Ag1 In1 S4 Zn2 (I4̄2m) by HSE06 => calculated direct band gap 2.18 eV, calculated band-gap energy (incl. SOC) 2.17 eV; vs experiment: Ag0.5In0.5ZnS2 (alloy): optical gap 1.95 eV (solid solution of ZnS and AgInS2)
K3 Li1 Np2 Se6 (C2/m) by HSE06 => calculated direct band gap 2.29 eV
Cu2 F8 Na1 Sn1 (Cmmm) by HSE06 => calculated direct band gap 0.36 eV
RbCuSe4 (P212121) by HSE06 => calculated direct band gap 1.84 eV, calculated band-gap energy (incl. SOC) 1.82 eV